Calculated properties

Within r²SCAN, manganese metasilicate (space group P2$_{1}$/c) (remark: in its own antiferromagnetic order) is found to have a net magnetic moment of 0.00 μB per formula unit. cesium silver gold telluride (CsAg2AuTe2) (space group No. 1) was studied in rev-vdW-DF2, where its net moment per formula unit equals 0.00 μB. CaFeCoBi$_{2}$ (space group I$\bar{4}$m2) was studied in r²SCAN (remark: another spin order may be lower), where its total magnetic moment equals 4.93 μB/formula unit. Within r2SCAN+rVV10, Na$_{5}$MgSnSb (space group P$\bar{6}$m2) is found to have a magnetic moment of 0.00 μB per formula unit. CsInBiSb (space group Cmmm) was studied in r2SCAN+rVV10, where its total spin moment equals 0.00 μB per formula unit. CdMnBi$_{2}$ (space group P4/nmm) was studied in PW91 (remark: not the ground state), where its total magnetic moment equals 3.41 μB/formula unit. HfZr$_{2}$N$_{4}$ (space group P6$_{3}$/mmc) was studied in r²SCAN, where its total moment μ$_{tot}$ equals 0.00 μB per formula unit. Na$_{16}$In$_{4}$S$_{7}$ (space group Cmmm) was studied in r2SCAN+rVV10, where its total magnetic moment equals 0.00 μB/formula unit. SmPdGe (space group Cmcm) was studied in PBEsol, where its total magnetic moment equals 0.00 μB per formula unit. Pt$_{2}$ZrAl (space group P6$_{3}$/mmc) was studied in r²SCAN, where its net magnetic moment equals 0.00 μB/formula unit. Mg$_{3}$Nb$_{6}$O$_{11}$ (space group P$\bar{3}$m1) was studied in r2SCAN+rVV10, where its net magnetic moment equals 0.00 μB/formula unit. Zn2ZrO4 (space group R-3m) was studied in r²SCAN, where its total magnetic moment per formula unit equals 0.00 μB. B3N3Cl6 (space group R3) was studied in r2SCAN+D4, where its net magnetic moment equals 0.00 μB/formula unit. Within r2SCAN+U, CoPa$_{2}$O$_{6}$ (space group Pbcn) is found to have a magnetic moment of 0.00 μB per formula unit. Mg$_{2}$SnGeP$_{4}$ (space group I$\bar{4}$) was studied in r²SCAN, where its net moment equals 0.00 μB/formula unit. Within r²SCAN, CoNiSi (space group F-43m) (remark: another spin order may be lower) is found to have a magnetic moment per formula unit of 1.88 μB. CsRbZnSn (space group Ama2) was studied in r²SCAN, where its magnetic moment equals 0.00 μB per formula unit. CaBeSiO$_{4}$ (space group I$\bar{4}$) was studied in r2SCAN+rVV10, where its magnetic moment per formula unit equals 0.00 μB. Within PBE, Gd2S3-type scandium(III) oxide is found to have a magnetic moment of 0.00 μB/formula unit. Within PBEsol, Ca$_{2}$SbVO$_{6}$ (space group I4/m) (remark: another spin order may be lower) is found to have a magnetic moment per formula unit of 2.0 μB. Li$_{2}$NiTiO$_{4}$ (space group I$\bar{4}$m2) was studied in r²SCAN, where its magnetic moment equals 0.00 μB/formula unit. Hg2SeS (space group Pna21) was studied in r²SCAN, where its net magnetic moment equals 0.00 μB/formula unit. Cs$_{3}$KNp$_{2}$Te$_{6}$ (space group C2/m) was studied in r2SCAN+rVV10, where its total moment μ$_{tot}$ equals 0.00 μB per formula unit. Cs2Na2BaF7 (space group C2/m) was studied in r²SCAN, where its total magnetic moment per formula unit equals 0.99 μB. Within r2SCAN+rVV10, TiBe$_{3}$ (space group R$\bar{3}$m) is found to have a total magnetic moment of 0.93 μB per formula unit. Within r²SCAN, Co$_{2}$Ni (space group P$\bar{3}$m1) is found to have a total magnetic moment per formula unit of 4.30 μB. Ag$_{2}$CuPO$_{4}$ (space group P1) was studied in HSE06, where its magnetic moment equals 0.00 μB per formula unit. Within rev-vdW-DF2, K3GaAs2 (space group Ibam) is found to have a total moment μ$_{tot}$ of 0.00 μB per formula unit. Within r²SCAN, Cs2Mo3As3 (space group P-6m2) is found to have a total spin moment per formula unit of 0.00 μB. Within r²SCAN, NaOsO$_{3}$ (space group Pnna) is found to have a total spin moment of 0.00 μB per formula unit. Within PBEsol, NiFe$_{6}$Ge$_{6}$ (space group Immm) (remark: other calculations of this phase find no net moment) is found to have a net moment of 8.86 μB/formula unit. Within r²SCAN, Fe4Ni2GeSi (space group P-4m2) is found to have a magnetic moment per formula unit of 10.93 μB.